Simulation summary

Within r2SCAN, Lu4PdPt3P4 (space group Fmm2) is found to have a cell volume of 869.5 Å³ and a number of atoms in the cell of 48. Within r2SCAN+U, monoclinic MnRhZrO5 (space group No. 14) is found to have a cell volume of 700.2 Å³ and a number of atoms in the cell of 64. rhombohedral NaLi2Cu2S3 (space group No. 166) was studied in r2SCAN+rVV10, where its cell volume (hexagonal axes, Z = 3) equals 380.6 Å³. Within EAM (force field), cubic PtCu (space group No. 221) is found to have a cell volume of 24.92 Å³ and a number of formula units Z of 1. Within PET-OMAD-S (machine-learned potential), orthorhombic Ru3Cu (space group No. 47) is found to have a cell volume (Z = 1) of 51.70 Å³ and a volume per atom of 12.92 Å³. triclinic LaRuSiO5 (space group No. 2) was studied in r2SCAN, where its cell volume (16 atoms) equals 196.5 Å³. Sr6Ir3Zn2Cd (space group Cm) was studied in LDA, where its cell volume equals 726.5 Å³, its number of atoms in the cell equals 24 and its volume per atom equals 30.27 Å³. Within HISS, rhombohedral Zn3Al4Ga (space group No. 166) is found to have a cell volume (hexagonal axes, Z = 3) of 380.1 Å³ and a volume per atom of 15.84 Å³.